Calculations on Dy2Ni12P7 in P-6 with r2SCAN yield a volume of the unit cell (Z = 1) of 255.6 Å³.